r²SCAN gives amorphous Al71Si22Hf7 oxynitride with 39% N (remark: a learned potential made the glass) an ε_s of 10.662.
r²SCAN predicts that 71.7ZnO–21.4WO3–7In2O3 glass (mol%) (remark: a learned potential made the glass) has an ε_s of 15.4.
r²SCAN predicts that 66.7SiO2–29.3B2O3–4Al2O3 glass (mol%) (remark: a learned potential made the glass) has an ε_s of 3.72.
r²SCAN gives B0.53Mg0.31Si0.16O1.09N0.223 glass (remark: a learned potential made the glass) an ε_s of 6.282.
r²SCAN gives amorphous Si21Ge17Te62 (remark: a learned potential made the glass) an ε_s of 17.326.
r²SCAN gives 51TiO2–49PbO glass (mol%) (remark: a learned potential made the glass) an ε_s of 25.4.
r²SCAN gives amorphous Ti68Zn18Ta8Al6 oxide (remark: a learned potential made the glass) an ε_s of 26.653.
r²SCAN gives amorphous Hf52Si32Sr16 oxide (remark: a learned potential made the glass) an ε_s of 10.851.
r²SCAN predicts that Si44C26H24O6 glass (mass density 2.116 g cm⁻³) (remark: a learned potential made the glass) has an ε_s of 8.251.
r²SCAN gives 47HfO2–31ZrO2–22TiO2 glass (mol%) (remark: a learned potential made the glass) an ε_s of 22.497.
r²SCAN predicts that Si26.6Al5Zr4.6B2.3O37.5N24 glass (remark: a learned potential made the glass) has an ε_s of 7.653.